Crystal & Space group & Theory & Remark & Result & experiment \\
\hline
Li2Pd(SO4)2 & P-1 & DFT-r2SCAN & - & E above hull 0.0 meV/atom; atomisation energy per atom 4.36 eV per atom; calculated density 3.52 g cm⁻³ & - \\
HgMn4Cl8 & C2/m & r²SCAN+U & - & E above hull 27 meV/atom; calculated density 3.68 g cm⁻³; formation energy with SOC -1.478 eV per atom & - \\
monoclinic CmSbBr$_6$ & C2 & r²SCAN+rVV10 & - & E above hull 36 meV/atom; atomisation energy per atom 3.30 eV per atom; calculated density 5.05 g cm⁻³; total magnetic moment 7 μB per formula unit; formation energy with SOC -1.307 eV per atom & - \\
RaLa2PtO5 & P4/mbm & DFT-r2SCAN & - & E above hull 0.0 meV/atom; atomisation energy per atom 6.12 eV per atom; calculated density 8.96 g cm⁻³; formation energy with SOC -2.872 eV per atom & - \\
monoclinic Na$_2$WMoO$_6$ (sodium tungsten molybdenum oxide) & P2$_1$/c & r²SCAN+U & - & E above hull 28 meV/atom; calculated density 6.11 g cm⁻³ & - \\
triclinic Au1 Br3 Cl1 Fe1 & P1 & r²SCAN+U+rVV10 & - & E above hull 113 meV/atom; calculated density 4.92 g cm⁻³; formation energy with SOC -0.462 eV per atom & - \\
tetragonal Ag1 As1 Cu1 O4 & I$\bar{4}$ & DFT-r2SCAN & - & E above hull 38 meV/atom; atomisation energy per atom 3.92 eV per atom; calculated density 5.45 g cm⁻³ & - \\
tetragonal As1 Cr1 O6 V1 & P4$_2$nm & r²SCAN+U & - & E above hull 0.0 meV/atom; calculated density 5.28 g cm⁻³ & - \\
BaHoCo4O7 & Cmc21 & r²SCAN+U & 4f levels left out & E above hull 9 meV/atom; calculated density 6.09 g cm⁻³; net magnetic moment excluding 4f moments 0.00 μB per formula unit & - \\
tetragonal Ba$_2$GaMoO$_6$ (barium gallium molybdenum oxide) & I4/mmm & r²SCAN+U & - & E above hull 42 meV/atom; calculated density 6.87 g cm⁻³ & - \\
monoclinic Sb1 Se2 & C2/m & r²SCAN+rVV10 & - & E above hull 0.0 meV/atom; atomisation energy per atom 2.98 eV per atom; calculated density 5.64 g cm⁻³; formation energy with SOC -0.235 eV per atom & - \\
LuAc2SbO7 & Imma & DFT-r2SCAN & - & E above hull 0.0 meV/atom; atomisation energy per atom 6.23 eV per atom; calculated density 8.56 g cm⁻³; formation energy with SOC -3.151 eV per atom & - \\
orthorhombic La1 O9 Sb3 & Cmcm & DFT-r2SCAN & - & E above hull 0.0 meV/atom; atomisation energy per atom 4.87 eV per atom; calculated density 6.25 g cm⁻³; formation energy with SOC -2.004 eV per atom & - \\
trigonal PbCdZnCl$_6$ (lead cadmium zinc chloride) & P$\bar{3}$1c & r²SCAN+rVV10 & - & E above hull 38 meV/atom; atomisation energy per atom 2.96 eV per atom; calculated density 4.34 g cm⁻³; formation energy with SOC -1.365 eV per atom & - \\
orthorhombic Mn$_2$SnS$_4$ (manganese tin sulfide) & Cmmm & DFT-r2SCAN & - & E above hull 19 meV/atom; atomisation energy per atom 3.91 eV per atom; calculated density 4.21 g cm⁻³; formation energy with SOC -0.830 eV per atom & Mn2SnS4 (tetragonal): density 4.15 g/cm³ (calculated from X-ray cell) \\
CaTmAgTe3 & P21/m & r²SCAN+rVV10 & 4f levels left out & E above hull 5 meV/atom; calculated density 6.66 g cm⁻³; formation energy with SOC -1.326 eV per atom & - \\
triclinic C$_{16}$H$_{15}$N$_3$O$_4$ & P$\bar{1}$ & r²SCAN+rVV10 & - & E above hull 259 meV/atom; atomisation energy per atom 5.03 eV per atom; calculated density 1.54 g cm⁻³ & - \\
tetragonal Br5 Ca2 Cs3 I2 & I4/mmm & r²SCAN+rVV10 & - & E above hull 0.0 meV/atom; atomisation energy per atom 3.56 eV per atom; calculated density 3.90 g cm⁻³; formation energy with SOC -2.127 eV per atom & - \\
triclinic MgAl$_2$(AsO$_4$)$_2$(OH)$_2$·8H$_2$O & P$\bar{1}$ & DFT-r2SCAN & - & E above hull 0.0 meV/atom; atomisation energy per atom 4.13 eV per atom; calculated density 2.55 g cm⁻³ & density 2.46 g/cm³ (maghrebite, triclinic, X-ray density from cell) \\
triclinic AgZn$_2$PuO$_6$ (silver zinc plutonium oxide) & P1 & r²SCAN+U & - & E above hull 137 meV/atom; calculated density 7.28 g cm⁻³ & - \\
orthorhombic LiHoZrS$_4$ (lithium holmium zirconium sulfide) & Imma & DFT-r2SCAN & 4f levels left out & E above hull 0.0 meV/atom; calculated density 4.03 g cm⁻³ & - \\
orthorhombic barium bromide & Pnma & r²SCAN+rVV10 & - & E above hull 0.0 meV/atom; atomisation energy per atom 4.29 eV per atom; calculated density 4.90 g cm⁻³ & cohesive energy 275.8 kcal/mol, density 4.78 g/cm³ (printed as specific gravity) \\
monoclinic TlAgBe$_2$F$_6$ (thallium silver beryllium fluoride) & C2/c & DFT-r2SCAN & - & E above hull 24 meV/atom; atomisation energy per atom 4.50 eV per atom; calculated density 5.22 g cm⁻³; formation energy with SOC -2.699 eV per atom & - \\
monoclinic KRaVS$_4$ (potassium radium vanadium sulfide) & P2$_1$/m & r²SCAN+rVV10 & - & E above hull 2 meV/atom; atomisation energy per atom 4.41 eV per atom; calculated density 3.72 g cm⁻³; formation energy with SOC -1.578 eV per atom & - \\